Calculations on Ga2SeS2 (I41md) (at 600 K) with r2SCAN+rVV10 yield a median phonon mean free path for heat conduction of 66 nm, a median heat-carrier speed of 2.2 km/s and a median lifetime of the phonons responsible for heat conduction of 21 ps. Calculations on Ca3PdAl3Ge2 (P-62m) with r²SCAN yield an unscreened intraband plasma energy of 3.36 eV, an unscreened plasma energy (minimum over polarisation directions) of 2.90 eV, a lowest plasmon energy ħω_pl of 13.87 eV, an opaque-surface solar absorptance α_sol of 48 %, a T_vis of a 10 nm film of 19 % and a bandwidth of hyperbolic dispersion of 0.00 eV. With rev-vdW-DF2, we obtain for chalcopyrite AgFeSe2 a length of lattice vector a of 5.879 Å and a lattice constant c of 10.880 Å. With r²SCAN, we obtain for YNiZnSi2 (P4/nmm) a ΔEf of -0.71 eV per atom. Calculations on LiSb(BO3)2 (P21/c) with r²SCAN yield a volume per atom of 9.8 Å3/atom. Calculations on NdCoSi2 (Cmcm) with r²SCAN yield a ρ(300 K) of 34.0 μΩ·cm. With r2SCAN+U, we obtain for NiWO(PO4)2 (Pnma) a volume per atom of 13.2 Å3/atom. Calculations on Na2Cu3Ge4O12 (P-1) with r2SCAN+U yield a number of electrons in occupied 3d states per Cu atom of 9.2, a mean energy of the filled copper 3d states measured from the valence band edge of -3.22 eV, a number of electrons in occupied 4s states per Ge atom of 0.5, a mean energy of the filled germanium 4s states measured from the valence band edge of -7.81 eV, a number of electrons in occupied 4p states per Ge atom of 1.0 and a mean energy of the filled germanium 4p states measured from the valence band edge of -4.65 eV. Calculations on Ti8CN4 (P-4m2) with r²SCAN yield an unscreened intraband plasma energy of 2.80 eV, an unscreened plasma energy (minimum over polarisation directions) of 2.67 eV, a lowest plasmon energy ħω_pl of 15.29 eV, a localised surface plasmon Q factor (−ε1/ε2) for 633 nm light of 0.12, an opaque-surface solar absorptance α_sol of 43 % and a T_vis of a 10 nm film of 27 %. Calculations on LiSi2P3 (Imm2) with PBEsol+D3(BJ) yield a ΔEf of -0.28 eV per atom. Calculations on NiGe2 (Cmce) with r²SCAN yield a volume-normalized absorption cross section of a small nanosphere in water (400–700 nm) of 10 μm²/μm³ and a volume-normalized absorption cross section of a small nanosphere in water (700–1350 nm) of 4.9 μm²/μm³. With r2SCAN with HSE06 band edges, we obtain for a W interstitial in CaWO4 (I41/a) (remark: further charges may be stable) an emission bandwidth at room temperature for electron capture by a center of charge +3 of 0.59 eV. Calculations on FrKMnBr4 (P21/m) with r2SCAN+U+rVV10 shifted to the HSE06 gap yield a refractive index n (λ → ∞) of 1.74, an electronic dielectric constant of 3.04, an index of refraction at 589 nm of 1.77, a birefringence in the long-wavelength limit of 0.020, a double refraction for 589 nm light of 0.022 and a νd of 33. With r²SCAN, we obtain for Sc4Sb3 (I-43d) a plasma frequency of 1.00 eV, a root-mean-square Fermi velocity of 1.80 ×10⁵ m/s, an electrical resistivity times electron MFP of 96.5 ×10⁻¹⁶ Ω m² and a spin polarization of the current of 77 %. With r²SCAN, we obtain for SrFe4Si6 (I-42m) a density of states at the Fermi level of 0.070 per eV per atom. Calculations on the Sr2In2O5(100)/orthorhombic SrZrO3(010) interface with r2SCAN+rVV10 with HSE06 band edges yield a VBO (Sr2In2O5 − SrZrO3) of -0.40 eV and a CBO (Sr2In2O5 − SrZrO3) of -3.40 eV.